First-principles data

## tetragonal TlCu₄S₃ (#123)
r2SCAN+rVV10 results
formation energy: -0.30 eV per atom

## orthorhombic Hf₂MnIr (#63)
DFT-r2SCAN results
density: 15.24 g/cm³
cohesive energy: 6.38 eV/atom
states at Fermi level: 0.15 per eV per atom

## Ca2NbMoO6 (P21/c)
DFT-r2SCAN results
magnetisation: 0.00 T
lead of parallel spins over the best other order: -67.6 meV per magnetic atom

## monoclinic BaInGa (#12)
r2SCAN, from the optical spectrum results
plasma energy of the free electrons: 2.22 eV

## B(OMe)2(N1CC1), 450 °C
PySCF (B3LYP, small basis) results
reaction energy on oxide: -0.49 eV
log10 of the selectivity for oxide: 2.94
log10 of the exposure that coats the hole, in Pa·s: 6.18
log10 of the slower surface's coated share: -2.45

## monoclinic NaCa₃Cu₂O₆ (#8)
r2SCAN+rVV10 results
magnetic moment: 0.00 μB per atom

## cubic Rb₃SbSe₃ (#198)
HSEsol results
magnetic moment: 0.00 μB per atom

## CdAlPS (Pmn21)
r2SCANh results
calculated least direct gap: 2.95 eV

## hcp lithium (#194)
DFT-PBE results
remark: doubtful: the k-mesh, or the interpolation on it, may be too coarse
lattice constant a: 3.034 Å
lattice constant c: 5.080 Å
mean distance to the nearest neighbour: 3.034 Å
shortest distance between two atoms: 3.034 Å
measured: a = 3.111 Å (alpha, hcp (Mg type), below 72 K)

## W2Mo2S7Se (Cm), V substituting for W (site 2 of 2), 1 in 4
GFN1-xTB (tight binding) results
calculated widest gap near the Fermi level: 0.589 eV
calculated gap between filled and empty levels: 0.000 eV

## monoclinic potassium hexachloroplumbate (#14)
r2SCAN+rVV10 results
volume: 28.1 Å³ per atom

## tetragonal Tb₆MgO₆Cl₈ (#115)
DFT-HSE06 results
remark: 4f levels left out
calculated band gap: 5.85 eV

## AgCd (Pm-3m), at 6 GPa
DFT-PBEsol results
lattice constant a: 3.249 Å
density: 10.67 g/cm³
mean distance to the nearest neighbour: 2.813 Å
shortest distance from Ag to its first shell of neighbours: 2.813 Å
longest distance from Ag to its first shell of neighbours: 2.813 Å
change in volume: -5.182 %
measured: AgCd (β, CsCl type, Pm-3m) at ambient pressure: a = 3.332 Å

## SiCl2 (Pnma)
DFT-HSE06 results
calculated band gap: 2.91 eV

## monoclinic In₃PAsSb (#6)
DFT-HSE06 results
remark: doubtful: the step to a band edge, which was taken from another method's bands, may not hold here
calculated band gap: 0.00 eV

## cubic BaRh₄Sn₁₂ (#204)
DFT-r2SCAN results
density: 7.75 g/cm³
energy above competing phases: 113 meV/atom
cohesive energy: 4.00 eV/atom
states at Fermi level: 0.60 per eV per atom

## hexagonal PbNbSe₂ (#194)
DFT-r2SCAN results
formation energy: -0.84 eV per atom

## rhombohedral CaHf₂SnO₆ (#148)
DFT-PBE results
magnetic moment: 0.00 μB per atom

## orthorhombic KCr₂F₆ (#22)
r2SCAN+U results
largest atomic moment: 3.09 μB
magnetisation: 0.00 T
lead of parallel spins over the best other order: -6 meV per magnetic atom

## orthorhombic LuPtZn (#62), wavelength: 633, thickness: 10
PBEsol, from the optical spectrum results
plasma energy of the free electrons: 4.25 eV

## trigonal BaCd₂P₂ (#164), Ge_P, 1 in 12
DFT-PBEsol results
remark: doubtful
net spin moment of the cell: 0.298 μB
largest spin moment on one atom: 0.035 μB

## cubic K₂MgZnF₆ (#225)
DFT-PBEsol results
remark: doubtful
hole mass (harmonic mean over directions): 4.517 m_e

## Ba3Mg4Ge4 (I4/mmm)
DFT-r2SCAN results
calculated band gap: 0.00 eV

## tetragonal Cs₂MoF₆ (#139)
r2SCAN+U results
density: 4.17 g/cm³